r²SCAN+D3(BJ) predicts that ordered VTe₀.₅Se₁.₅ in P3̄m1 has a net spin moment of 0.39 Bohr magnetons per atom.

r2SCAN gives Nb₅Pt₄Cu in P4/mmm an unscreened Drude plasma energy of 5.91 eV, a smallest eigenvalue of the unscreened plasma frequency tensor of 4.34 eV, an energy of the lowest plasmon mode of 13.78 eV, a quasi-static Q_LSPR (−ε_1/ε_2) at 633 nm of 0.27, a solar absorptance α_s (opaque) of 35 % and a fraction of daylight transmitted by a 10-nm-thick film of 17 %.